When Cu₂KRbF₈ (space group I4̄, no. 82) is calculated with DFT-r2SCAN, the splitting of the top two valence bands is 0.00 eV. We ran r²SCAN+rVV10 on Cs2B12Br12 (space group R-3) and found that its splitting of the top two valence bands is 0.00 eV. We ran DFT-r2SCAN on SrCdPF (space group P4/nmm) and found that its splitting of the top two valence bands is 0.00 eV. We ran r²SCAN+rVV10 on Cs3NbSe4 (space group Pnma) and found that its splitting of the top two valence bands is 0.00 eV. When PdBaF₄ (space group I4/mcm, no. 140) is calculated with DFT-r2SCAN, the splitting of the top two valence bands is 0.00 eV. We ran r²SCAN+rVV10 on Ca₂AgTlBr₆ (space group R3, no. 146) and found that its splitting of the top two valence bands is 0.08 eV. When ZnKAsCl₆ (space group P312, no. 149) is calculated with r²SCAN+rVV10, the splitting of the top two valence bands is 0.70 eV. We ran r²SCAN+rVV10 on C₁₂H₁₂Br₃N₂Sb (space group P1̄, no. 2) and found that its splitting of the top two valence bands is 0.21 eV.